Simulation summary

IrLa2I in R-3m | r2SCAN+rVV10 | cell volume per atom 32 A^3/atom
Be8B3 in I4/mmm | r²SCAN | cell volume per atom 8 A^3/atom